We ran r2SCAN meta-GGA on PdNb2Ta (P4mm) and found that its ρλ along the worst axis is 9.91 ×10⁻¹⁶ Ω m².
We ran r2SCAN meta-GGA on Ga7Ba (C2/m) and found that its ρλ along the worst axis is 31.4 ×10⁻¹⁶ Ω m².
We ran r2SCAN meta-GGA on ThGe2 (Cmmm) and found that its ρλ along the worst axis is 60.2 ×10⁻¹⁶ Ω m².
When Ga5MoSc2 (I4mm) is calculated with r2SCAN meta-GGA, the ρλ along the worst axis is 23.2 ×10⁻¹⁶ Ω m².
When RhLiNaO3 (C2/m) is calculated with r2SCAN meta-GGA, the ρλ along the worst axis is 68.1 ×10⁻¹⁶ Ω m² and the current spin polarization is -100 %.
When CuCdF6 (R-3) is calculated with r2SCAN meta-GGA, the ρλ along the worst axis is 101 ×10⁻¹⁶ Ω m² and the current spin polarization is 100 %.
We ran r2SCAN meta-GGA on IrY2B10 (Pbam) and found that its ρλ along the worst axis is 31.0 ×10⁻¹⁶ Ω m².
When Pd8CuZn2 (C2/m) is calculated with r2SCAN meta-GGA, the ρλ along the worst axis is 17.2 ×10⁻¹⁶ Ω m².
When La3Pt2Zn2Ge4 (Immm) is calculated with r2SCAN meta-GGA, the ρλ along the worst axis is 50.7 ×10⁻¹⁶ Ω m².
We ran r2SCAN meta-GGA on Cu2Al (I4/mmm) and found that its ρλ along the worst axis is 13.1 ×10⁻¹⁶ Ω m².
When La5Sb4S (I4/m) is calculated with r2SCAN+rVV10, the ρλ along the worst axis is 43.0 ×10⁻¹⁶ Ω m².
We ran r2SCAN meta-GGA on Ti4AuZnN2 (P-6m2) and found that its ρλ along the worst axis is 53.5 ×10⁻¹⁶ Ω m².